Within r2SCAN+rVV10, SrPbO<sub>2</sub> [P2<sub>1</sub>/m] is found to have a hole DOS mass m<sub>dh</sub> of 4.2 mₑ, an effective density of states in the valence band at room temperature of 2.2e+20 per cm³ and an energy separation between the two highest valence bands of 0.11 eV.

AuPS<sub>2</sub> [Cm] was studied in r2SCAN+rVV10, where its hole DOS mass m<sub>dh</sub> equals 1.5 mₑ, its effective density of states in the valence band at room temperature equals 4.4e+19 per cm³ and its energy separation between the two highest valence bands equals 0.69 eV.

Within r2SCAN+rVV10, Mg<sub>3</sub>In<sub>2</sub>F<sub>8</sub> [C2/m] is found to have a hole DOS mass m<sub>dh</sub> of 2.3 mₑ, an effective density of states in the valence band at room temperature of 9e+19 per cm³ and an energy separation between the two highest valence bands of 1.26 eV.

Within r2SCAN+rVV10, (NH<sub>4</sub>)<sub>3</sub>Zr<sub>2</sub>(SO<sub>4</sub>)F<sub>9</sub>·2H<sub>2</sub>O [C2/m] is found to have a hole DOS mass m<sub>dh</sub> of 12 mₑ, an effective density of states in the valence band at room temperature of 1.1e+21 per cm³ and an energy separation between the two highest valence bands of 0.00 eV.

Within r2SCAN+rVV10, RbGeH [P2<sub>1</sub>/m] is found to have a hole DOS mass m<sub>dh</sub> of 2.1 mₑ, an effective density of states in the valence band at room temperature of 7.8e+19 per cm³ and an energy separation between the two highest valence bands of 0.64 eV.

Tl<sub>2</sub>ReI<sub>4</sub>Cl<sub>2</sub> [C2/m] was studied in r2SCAN+rVV10, where its hole DOS mass m<sub>dh</sub> equals 2.3 mₑ, its effective density of states in the valence band at room temperature equals 8.7e+19 per cm³ and its splitting between the top valence band and the next same-spin band equals 0.07 eV.

Within r2SCAN+rVV10, CuC<sub>4</sub>N<sub>2</sub>H<sub>4</sub>Cl<sub>2</sub> [C2/m] is found to have a hole DOS mass m<sub>dh</sub> of 6.8 mₑ, an effective density of states in the valence band at room temperature of 4.5e+20 per cm³ and a splitting between the top valence band and the next same-spin band of 0.02 eV.

Within r2SCAN+U+rVV10, gamma-FeO(OH) [Cmc21] is found to have a hole DOS mass m<sub>dh</sub> of 5.0 mₑ, an effective density of states in the valence band at room temperature of 2.8e+20 per cm³ and a splitting between the top valence band and the next same-spin band of 0.01 eV.

Within r2SCAN+rVV10, TeSe<sub>3</sub>O [P1] is found to have a hole DOS mass m<sub>dh</sub> of 1.9 mₑ, an effective density of states in the valence band at room temperature of 6.6e+19 per cm³ and an energy separation between the two highest valence bands of 0.22 eV.

Within r2SCAN+U+rVV10, HgTiCl<sub>3</sub> [P-1] is found to have a hole DOS mass m<sub>dh</sub> of 1.2 mₑ, an effective density of states in the valence band at room temperature of 3.5e+19 per cm³ and a splitting between the top valence band and the next same-spin band of 1.16 eV.

titanium(III) oxychloride (TiOCl) [Pmmn] was studied in r2SCAN+U+rVV10, where its hole DOS mass m<sub>dh</sub> equals 7.4 mₑ, its effective density of states in the valence band at room temperature equals 5e+20 per cm³ and its splitting between the top valence band and the next same-spin band equals 0.00 eV.

Sn<sub>3</sub>(BF<sub>4</sub>)F<sub>5</sub> [P2<sub>1</sub>/c] was studied in r2SCAN+rVV10, where its hole DOS mass m<sub>dh</sub> equals 7.9 mₑ, its effective density of states in the valence band at room temperature equals 5.6e+20 per cm³ and its energy separation between the two highest valence bands equals 0.00 eV.

Within r2SCAN+rVV10, C4H8AgN3S [P21/m] is found to have a hole DOS mass m<sub>dh</sub> of 12 mₑ, an effective density of states in the valence band at room temperature of 1.1e+21 per cm³ and an energy separation between the two highest valence bands of 0.00 eV.

Within r2SCAN+rVV10, Te<sub>2</sub>SO<sub>7</sub> [Pmn2<sub>1</sub>] is found to have a hole DOS mass m<sub>dh</sub> of 2.9 mₑ, an effective density of states in the valence band at room temperature of 1.2e+20 per cm³ and an energy separation between the two highest valence bands of 0.36 eV.

Within r2SCAN+rVV10, TmBr<sub>2</sub>F [Immm] is found to have a hole DOS mass m<sub>dh</sub> of 3.5 mₑ, an effective density of states in the valence band at room temperature of 1.7e+20 per cm³ and an energy separation between the two highest valence bands of 0.02 eV.